HSE06 run on orthorhombic AsLi₂Sb (P2₁2₁2₁) finished: calculated E_gap = 1.08 eV